Calculated properties

C15b Cu4MgSn by MACE-MPA-0 (machine-learned potential) => unit cell volume (Z = 4) 357.7 Å³
KNa5O3 (space group C2/m, no. 12) by DFT (PBE) => volume of the unit cell 593.6 Å³, number of atoms in the cell 36
face-centered cubic gold by SCAN => volume of the unit cell (4 atoms) 68.34 Å³
HgPbS2 (space group R-3m, no. 166) by AM05 => conventional cell volume (hexagonal axes) 275.7 Å³, number of formula units Z 3